{"formula": "Fe1 Ga1 Y1", "sg": "C2/m", "xc": "r²SCAN", "V_zz at the Y nucleus [×10²¹ V/m²]": -3.55, "(V_xx − V_yy)/V_zz at the Y site": 0.03, "V_zz at the Fe nucleus [×10²¹ V/m²]": -6.60, "(V_xx − V_yy)/V_zz at the Fe site": 0.76, "V_zz at the Ga nucleus [×10²¹ V/m²]": 8.59, "(V_xx − V_yy)/V_zz at the Ga site": 0.60}
{"formula": "Ag3 F6 Zn1", "sg": "P21/c", "xc": "r²SCAN", "V_zz at the Zn nucleus [×10²¹ V/m²]": -4.17, "(V_xx − V_yy)/V_zz at the Zn site": 0.08, "magnitude of e²qQ/h at the Zn site [MHz]": 12.3, "position of the highest-frequency peak in the zinc NQR spectrum [MHz]": 3.68}
{"formula": "CaW2O6", "sg": "C2/m", "xc": "r2SCAN+U", "V_zz at the Ca nucleus [×10²¹ V/m²]": -1.38, "(V_xx − V_yy)/V_zz at the Ca site": 0.53, "magnitude of e²qQ/h at the Ca site [MHz]": 1.36, "position of the highest-frequency peak in the calcium NQR spectrum [MHz]": 0.283, "V_zz at the W nucleus [×10²¹ V/m²]": 14.8, "(V_xx − V_yy)/V_zz at the W site": 0.83}
{"formula": "Fr2NaCoH6", "sg": "P-3m1", "xc": "r²SCAN", "V_zz at the Co nucleus [×10²¹ V/m²]": 0.55, "(V_xx − V_yy)/V_zz at the Co site": 0.00, "magnitude of e²qQ/h at the Co site [MHz]": 5.58, "position of the highest-frequency peak in the cobalt NQR spectrum [MHz]": 1.20, "V_zz at the H nucleus [×10²¹ V/m²]": 0.94, "(V_xx − V_yy)/V_zz at the H site": 0.15}
{"formula": "Cs1 I4 Na1 Zn1", "sg": "P21/m", "xc": "r2SCAN+rVV10", "V_zz at the Cs nucleus [×10²¹ V/m²]": -3.21, "(V_xx − V_yy)/V_zz at the Cs site": 0.64, "magnitude of e²qQ/h at the Cs site [MHz]": 0.266, "position of the highest-frequency peak in the cesium NQR spectrum [MHz]": 0.055, "V_zz at the Na nucleus [×10²¹ V/m²]": -0.60, "(V_xx − V_yy)/V_zz at the Na site": 0.24}
{"formula": "Nd3FeO6", "sg": "Cmc21", "xc": "r2SCAN+U", "V_zz at the Fe nucleus [×10²¹ V/m²]": -4.68, "(V_xx − V_yy)/V_zz at the Fe site": 0.23}
{"formula": "Cu4 Dy4 K2 S9", "sg": "C2/m", "xc": "r²SCAN", "V_zz at the K nucleus [×10²¹ V/m²]": -1.12, "(V_xx − V_yy)/V_zz at the K site": 0.23, "magnitude of e²qQ/h at the K site [MHz]": 1.64, "position of the highest-frequency peak in the potassium NQR spectrum [MHz]": 0.825}
{"formula": "As3 In1", "sg": "R-3m", "xc": "r²SCAN", "V_zz at the In nucleus [×10²¹ V/m²]": 5.37, "(V_xx − V_yy)/V_zz at the In site": 0.00, "magnitude of e²qQ/h at the In site [MHz]": 100, "position of the highest-frequency peak in the indium NQR spectrum [MHz]": 16.7, "V_zz at the As nucleus [×10²¹ V/m²]": -11.8, "(V_xx − V_yy)/V_zz at the As site": 0.65}
{"formula": "NaAlSiS4", "sg": "Cmcm", "xc": "r²SCAN", "V_zz at the Na nucleus [×10²¹ V/m²]": 0.71, "(V_xx − V_yy)/V_zz at the Na site": 0.93, "magnitude of e²qQ/h at the Na site [MHz]": 1.78, "position of the highest-frequency peak in the sodium NQR spectrum [MHz]": 1.01, "V_zz at the Al nucleus [×10²¹ V/m²]": 0.67, "(V_xx − V_yy)/V_zz at the Al site": 0.03}
{"formula": "Ba1 Fe1 O8 P2", "sg": "C2/m", "xc": "r2SCAN+U", "V_zz at the Ba nucleus [×10²¹ V/m²]": -13.8, "(V_xx − V_yy)/V_zz at the Ba site": 0.26, "magnitude of e²qQ/h at the Ba site [MHz]": 78.8, "position of the highest-frequency peak in the barium NQR spectrum [MHz]": 39.8, "V_zz at the Fe nucleus [×10²¹ V/m²]": -3.09, "(V_xx − V_yy)/V_zz at the Fe site": 0.10}
{"formula": "Ba1 Cu1 Te3 Y1", "sg": "Cmcm", "xc": "r2SCAN+rVV10", "V_zz at the Cu nucleus [×10²¹ V/m²]": -0.60, "(V_xx − V_yy)/V_zz at the Cu site": 0.89, "magnitude of e²qQ/h at the Cu site [MHz]": 3.21, "position of the highest-frequency peak in the copper NQR spectrum [MHz]": 1.81}
{"formula": "Cr1 Ho1 O6 Te1", "sg": "P-31c", "xc": "r2SCAN+U", "V_zz at the Cr nucleus [×10²¹ V/m²]": 0.87, "(V_xx − V_yy)/V_zz at the Cr site": 0.02, "magnitude of e²qQ/h at the Cr site [MHz]": 3.17, "position of the highest-frequency peak in the chromium NQR spectrum [MHz]": 1.58, "V_zz at the Te nucleus [×10²¹ V/m²]": 3.06, "(V_xx − V_yy)/V_zz at the Te site": 0.04}
{"formula": "Y2Pt4CuSi3", "sg": "P-4m2", "xc": "r²SCAN", "V_zz at the Y nucleus [×10²¹ V/m²]": 2.26, "(V_xx − V_yy)/V_zz at the Y site": 0.50, "V_zz at the Cu nucleus [×10²¹ V/m²]": 2.25, "(V_xx − V_yy)/V_zz at the Cu site": 0.00, "magnitude of e²qQ/h at the Cu site [MHz]": 12.0, "position of the highest-frequency peak in the copper NQR spectrum [MHz]": 5.98}
{"formula": "Ba2 La1 Nb1 O6", "sg": "C2/m", "xc": "r²SCAN", "V_zz at the Ba nucleus [×10²¹ V/m²]": -6.41, "(V_xx − V_yy)/V_zz at the Ba site": 0.72, "magnitude of e²qQ/h at the Ba site [MHz]": 36.6, "position of the highest-frequency peak in the barium NQR spectrum [MHz]": 19.8, "V_zz at the La nucleus [×10²¹ V/m²]": -5.37, "(V_xx − V_yy)/V_zz at the La site": 0.65}
{"formula": "Bi1 Pd12 Y3", "sg": "P4/mmm", "xc": "r²SCAN", "V_zz at the Bi nucleus [×10²¹ V/m²]": 3.26, "(V_xx − V_yy)/V_zz at the Bi site": 0.00, "magnitude of e²qQ/h at the Bi site [MHz]": 33.3, "position of the highest-frequency peak in the bismuth NQR spectrum [MHz]": 5.54}
{"formula": "Co1 Mn1 Sc1 Si2", "sg": "I-4m2", "xc": "r²SCAN", "V_zz at the Sc nucleus [×10²¹ V/m²]": -0.31, "(V_xx − V_yy)/V_zz at the Sc site": 0.00, "magnitude of e²qQ/h at the Sc site [MHz]": 1.66, "position of the highest-frequency peak in the scandium NQR spectrum [MHz]": 0.356, "V_zz at the Mn nucleus [×10²¹ V/m²]": 1.54, "(V_xx − V_yy)/V_zz at the Mn site": 0.00}
{"formula": "Br9 Ge2 Mg1 Rb3", "sg": "P-3m1", "xc": "r2SCAN+rVV10", "V_zz at the Mg nucleus [×10²¹ V/m²]": 0.00, "V_zz at the Ge nucleus [×10²¹ V/m²]": -0.021, "(V_xx − V_yy)/V_zz at the Ge site": 0.00, "magnitude of e²qQ/h at the Ge site [MHz]": 0.100, "position of the highest-frequency peak in the germanium NQR spectrum [MHz]": 0.017}
{"formula": "HfNbCN", "sg": "R3m", "xc": "r²SCAN", "V_zz at the Hf nucleus [×10²¹ V/m²]": 3.76, "(V_xx − V_yy)/V_zz at the Hf site": 0.00, "magnitude of e²qQ/h at the Hf site [MHz]": 306, "position of the highest-frequency peak in the hafnium NQR spectrum [MHz]": 65.6, "V_zz at the Nb nucleus [×10²¹ V/m²]": -1.53, "(V_xx − V_yy)/V_zz at the Nb site": 0.00}
{"formula": "WNi5Rh2", "sg": "C2/m", "xc": "r²SCAN", "V_zz at the W nucleus [×10²¹ V/m²]": 8.63, "(V_xx − V_yy)/V_zz at the W site": 0.03, "V_zz at the Rh nucleus [×10²¹ V/m²]": -3.74, "(V_xx − V_yy)/V_zz at the Rh site": 0.07}
{"formula": "Ca4ScTa3N8", "sg": "R-3m", "xc": "r²SCAN", "V_zz at the Sc nucleus [×10²¹ V/m²]": 0.81, "(V_xx − V_yy)/V_zz at the Sc site": 0.00, "magnitude of e²qQ/h at the Sc site [MHz]": 4.30, "position of the highest-frequency peak in the scandium NQR spectrum [MHz]": 0.921, "V_zz at the Ta nucleus [×10²¹ V/m²]": 8.97, "(V_xx − V_yy)/V_zz at the Ta site": 0.17}
{"formula": "Au3 F18 Sb2", "sg": "P21/c", "xc": "r2SCAN+rVV10", "V_zz at the Sb nucleus [×10²¹ V/m²]": 13.3, "(V_xx − V_yy)/V_zz at the Sb site": 0.20, "magnitude of e²qQ/h at the Sb site [MHz]": 175, "position of the highest-frequency peak in the antimony NQR spectrum [MHz]": 52.2}
{"formula": "Ba4 Bi3 La1 O12", "sg": "Im-3m", "xc": "r²SCAN", "V_zz at the Ba nucleus [×10²¹ V/m²]": 2.28, "(V_xx − V_yy)/V_zz at the Ba site": 0.00, "magnitude of e²qQ/h at the Ba site [MHz]": 13.0, "position of the highest-frequency peak in the barium NQR spectrum [MHz]": 6.51, "V_zz at the La nucleus [×10²¹ V/m²]": 0.00, "V_zz at the Bi nucleus [×10²¹ V/m²]": -30.6}
{"formula": "Fe1 In8 Y2", "sg": "P4/mmm", "xc": "r²SCAN", "V_zz at the Y nucleus [×10²¹ V/m²]": -0.13, "(V_xx − V_yy)/V_zz at the Y site": 0.00}
{"formula": "C3H8ON2", "sg": "Fdd2", "xc": "r2SCAN+rVV10", "V_zz at the O nucleus [×10²¹ V/m²]": -12.2, "(V_xx − V_yy)/V_zz at the O site": 0.87, "magnitude of e²qQ/h at the O site [MHz]": 7.57, "position of the highest-frequency peak in the oxygen NQR spectrum [MHz]": 2.05, "V_zz at the N nucleus [×10²¹ V/m²]": -9.32, "(V_xx − V_yy)/V_zz at the N site": 0.30}